Computed values

HfTa₂Nb₂ (No. 12)
functional: DFT-LDA
near-Fermi-level density of states (DOS, window half-width ≈ 0.2 eV): 1.473 states/eV per atom

BaPbHgO2I2 (Cm)
functional: HSE06 hybrid DFT
bulk modulus K: 25 GPa